According to r2SCAN, trigonal Ti5TaW3 [P31m, #157] has a total magnetic moment per formula unit of 0.00 Bohr magnetons.
According to M05-2X, trigonal BaNiZnF6 [P312, #149] (remark: another spin order may be lower) has a total magnetic moment per formula unit of 2.00 Bohr magnetons.
At the HSE06 level, orthorhombic CrNiP [Pnma, #62] (remark: not the ground state) shows a total magnetic moment per formula unit of 3.01 Bohr magnetons.
At the r2SCAN level, hexagonal Zr3Mn3BAs2 [P-62m, #189] shows a total magnetic moment per formula unit of 8.29 Bohr magnetons.
According to r2SCAN, V12Al3C8 [P63/mcm] has a total magnetic moment per formula unit of 0.00 Bohr magnetons.
According to r2SCAN+rVV10, orthorhombic NaLaCdAs2 [Cmc21, #36] has a total magnetic moment per formula unit of 0.00 Bohr magnetons.
According to r2SCAN, trigonal ZnTiTeO6 [P312, #149] has a total magnetic moment per formula unit of 0.00 Bohr magnetons.
According to r2SCAN, tetragonal CoNi12Ga2Sb [I4/mmm, #139] has a total magnetic moment per formula unit of 6.76 Bohr magnetons.
According to r2SCAN, Ra2YRuO6 [Fm-3m] has a total magnetic moment per formula unit of 0.00 Bohr magnetons.
At the PBE level, orthorhombic La2Mn3Ag9 [C222, #21] (remark: another spin order may be lower) shows a total magnetic moment per formula unit of 4.42 Bohr magnetons.
At the LDA level, Heusler Ni2HfAl [Fm-3m, #225] shows a total magnetic moment per formula unit of 0.00 Bohr magnetons.
According to PBEsol, tetragonal RuFe2Pd [P4/mmm, #123] (remark: not the ground state) has a total magnetic moment per formula unit of 7.31 Bohr magnetons.
According to r2SCAN+U, triclinic SrZnMn(PO4)2 [P-1, #2] has a total magnetic moment per formula unit of 0.00 Bohr magnetons.
According to r2SCAN, LiMnAu2 [Fm-3m] (remark: another spin order may be lower) has a total magnetic moment per formula unit of 4.46 Bohr magnetons.